DFT results

Within r2SCAN+rVV10, NbTeI in R3m is found to have a conventional cell volume (hexagonal axes) of 1050 Å³ and a number of atoms in the cell of 36.
Within r2SCAN, Y15MoO18(O2)7 in Cm is found to have a conventional cell volume of 1230 Å³, a number of atoms in the cell of 96 and a volume per atom of 12.81 Å³.
Within r2SCAN, Ca5PdPt2 in I4/mcm is found to have a conventional cell volume (Z = 4) of 825.3 Å³ and a volume per atom of 25.79 Å³.
Within r2SCAN, KH2N in P21/m is found to have a conventional cell volume (8 atoms) of 104.0 Å³ and a volume per atom of 13.00 Å³.